Computed values

Task: estimate the r2SCAN+rVV10 result for MnC18N5H16O4 (P-1, triclinic) (uniaxial strain ∥ [001]: +3%).
Answer: lowest zone-centre optic mode frequency (negative when imaginary) 43.11 cm⁻¹

Q: What does r2SCAN+rVV10 give for CuTe2I (P21/c, monoclinic)?
A: The bulk modulus is 21 GPa.

Q: What does r2SCAN give for IrNi2Ge (P4/mmm, tetragonal)?
A: The imaginary part of the interband dielectric function at 3 eV is 17 and the imaginary part of the interband dielectric function at 5 eV is 9.0.

Task: estimate the r2SCAN result for Sc3GeTe2 (Fddd).
Answer: product of resistivity and electron mean free path along the least favourable axis 28.9 ×10⁻¹⁶ Ω m²

Task: estimate the optB88-vdW result for Cl(S) in 2H-TaS2 (1/16 substitution) (remark: doubtful: the cells may differ in a second way, such as a distortion that only some of them made, so their differences needn't come from the stated change).
Answer: electronic density of states near the Fermi level (within about 0.4 eV) 0.537 states/eV per atom

Task: estimate the r2SCAN with HSE06 band edges result for Cl(O) in scheelite-type LaAsO4.
Answer: (+/-) charge transition level above the VBM 4.01 eV and (+/-) charge transition level below the CBM 2.26 eV

Task: estimate the r2SCAN result for AlCu2Ta (P63/mmc, hexagonal).
Answer: electronic density of states near the Fermi level (within about 0.2 eV) 0.252 states/eV per atom

Q: What does r2SCAN give for Zn2AuMg (I-4m2, tetragonal)?
A: The a-axis lattice constant is 4.068 Å, the lattice constant c is 7.676 Å, the density is 9.204 g/cm3, the ⟨dNN⟩ is 2.796 Å and the min. internuclear distance is 2.796 Å.

Task: estimate the r2SCAN result for Al22Mo5 (Fdd2, orthorhombic).
Answer: Mo 4d electron count per atom (filled states) 5.8, DOS-weighted average of E − EF over occupied Mo 4d states -2.15 eV, Al 3p electron count per atom (filled states) 2.1 and DOS-weighted average of E − EF over occupied Al 3p states -4.26 eV

Q: What does r2SCAN+rVV10 give for the RuAl(110)/AlF3(11−20) interface (remark: this method failed a lab check: a work of adhesion's change between two substrates)?
A: The interface separation energy is 0.360 J m-2, the work of adhesion (capped at twice the metal surface energy) is 0.359 J m-2 and the equilibrium contact angle is 150 deg.

Task: estimate the r2SCAN result for Al2CO (R-3m).
Answer: electron density-of-states effective mass 0.32 m_e, Nc at room temperature 4.6e+18 cm⁻³, energy difference between the first and second conduction bands 2.17 eV, effective mass of holes 1.1 m_e, effective hole mass for density of states calculations 3.4 m_e and effective density of states in the valence band at room temperature 1.6e+20 cm⁻³

Task: estimate the r2SCAN+D3(BJ) result for SiTe2 (Ibam) (remark: doubtful: two programs disagree under rev-vdW-DF2).
Answer: lattice parameter b 9.545 Å

Q: What does PET-OMat-S (machine-learned potential) give for CrRuIrGa (R3m) (+2% uniaxial strain along [1-100])?
A: The strain energy per atom is 4.845 meV atom⁻¹ and the stress along the uniaxial loading direction (positive for tension) is 5.570 GPa.

Q: What does r2SCAN give for Al2CuPdLa (P4/nmm, tetragonal)?
A: The La 5d electron count per atom (filled states) is 2.2, the DOS-weighted average of E − EF over occupied La 5d states is -2.20 eV, the La 4f electron count per atom (filled states) is 0.1, the DOS-weighted average of E − EF over occupied La 4f states is -1.77 eV, the Pd 4d electron count per atom (filled states) is 9.3 and the DOS-weighted average of E − EF over occupied Pd 4d states is -3.59 eV.

Task: estimate the r2SCAN+rVV10 result for a-GeSeS (atomic ratio Ge:Se:S = 14:36:50) (remark: a learned potential made the glass; this method failed its lab check; its conductivities tend to be low).
Answer: vibrational thermal conductivity at 100 K in the Allen–Feldman model 0.120 W m-1 K-1, vibrational thermal conductivity at 150 K in the Allen–Feldman model 0.127 W m-1 K-1, vibrational thermal conductivity at 200 K in the Allen–Feldman model 0.131 W m-1 K-1, vibrational thermal conductivity at 250 K in the Allen–Feldman model 0.133 W m-1 K-1, vibrational thermal conductivity at 400 K in the Allen–Feldman model 0.135 W m-1 K-1 and vibrational thermal conductivity at 500 K in the Allen–Feldman model 0.135 W m-1 K-1

Q: What does r2SCAN+rVV10 give for C22H22CoN8O6S2 (P-1, triclinic)?
A: The magnetic moment at the Co site is 2.59 μ_B.

Task: estimate the r2SCAN result for Zn3CuTi2 (Pmm2, orthorhombic).
Answer: relative change in magnetic moment per unit volumetric strain, (dM/M)/(dV/V) 1.15 and B 119 GPa

Q: What does r2SCAN+rVV10 give for CaK2I2Cl2 (I4/mmm, tetragonal)?
A: The shortest Ca–Cl distance is 2.64 Å, the shortest Ca–I distance is 3.09 Å and the shortest K–I distance is 3.50 Å.

Task: estimate the r2SCAN result for VRu2Ir (P1).
Answer: bare intraband plasma frequency ħω_p 4.32 eV, minimum Drude plasma frequency over polarization directions 3.89 eV, position of the lowest plasmon resonance 10.90 eV, αs (opaque sample) 31 %, light transmittance τv of a 10 nm layer 7 % and spectral width of the indefinite-permittivity range 0.00 eV

Task: estimate the r2SCAN+rVV10 result for Ba2ScAg3Bi4 (P-4m2).
Answer: N(EF) 0.42 per eV per atom

Task: estimate the r2SCAN+rVV10 result for Th2TlK3Se6 (C2/m, monoclinic).
Answer: E above hull 36 meV atom⁻¹, crystal binding energy relative to isolated atoms 4.50 eV atom⁻¹, density 5.46 g/cm3 and ΔHf (incl. SOC) -1.657 eV atom⁻¹

Q: What does r2SCAN+U give for EuGe2VO7 (C2, monoclinic)?
A: The shortest Ge–O distance is 1.73 Å, the shortest V–O distance is 1.91 Å and the shortest Eu–O distance is 2.31 Å.

Q: What does r2SCAN give for In2Pd2Ti3 (R-3m, rhombohedral)?
A: The imaginary part of the interband dielectric function at 0.5 eV is 46, the imaginary part of the interband dielectric function at 0.75 eV is 37, the imaginary part of the interband dielectric function at 1 eV is 30, the imaginary part of the interband dielectric function at 1.25 eV is 27, the imaginary part of the interband dielectric function at 1.5 eV is 24 and the imaginary part of the interband dielectric function at 2 eV is 20.

Task: estimate the r2SCAN result for Ca5P3F (P63/mcm, hexagonal).
Answer: CBM effective mass 1.50 m_e

Q: What does r2SCAN+SOC give for valence-band holes in BaGeS2 (P21/c, monoclinic)?
A: The maximum PF/τ at room temperature is 5.2 ×10¹⁰ W/(m K² s), the maximum PF/τ at 600 K is 10 ×10¹⁰ W/(m K² s) and the maximum PF/τ at 900 K is 13 ×10¹⁰ W/(m K² s).

Task: estimate the r2SCAN result for ZnCdBaP2 (P3m1, trigonal).
Answer: r2SCAN electronic dielectric constant 10.33

Q: What does r2SCAN give for InAs(110) with a Pb overlayer?
A: The areal energy density of the interface is 0.504 J m-2.

Q: What does HSE06 give for KBaCuH4 (P21/m)?
A: The theoretical VBM–CBM gap is 3.09 eV.

Task: estimate the r2SCAN+SOC result for CB electrons in Sn4Ca3SrO12 (Pm, monoclinic).
Answer: maximum PF/τ at room temperature 2.6 ×10¹⁰ W/(m K² s), maximum PF/τ at 600 K 7.4 ×10¹⁰ W/(m K² s) and maximum PF/τ at 900 K 13 ×10¹⁰ W/(m K² s)

Task: estimate the HSE06 result for GaBa3As3 (Pnma, orthorhombic).
Answer: theoretical VBM–CBM gap 0.86 eV

Task: estimate the PBEsol result for Rh3Ir3Pu2B4 (P6/mmm, hexagonal) (m/n superlattice, m = 2, n = 2).
Answer: V/N 13.0 Å³/atom

Task: estimate the r2SCAN result for Be3ZnRbF9 (P-6c2, hexagonal).
Answer: Rb 4p electron count per atom (filled states) 6.0, centroid of the occupied Rb 4p PDOS (E_VBM = 0) -6.90 eV, Zn 3d electron count per atom (filled states) 10, centroid of the occupied Zn 3d PDOS (E_VBM = 0) -2.03 eV, F 2p electron count per atom (filled states) 5.7 and centroid of the occupied F 2p PDOS (E_VBM = 0) -2.38 eV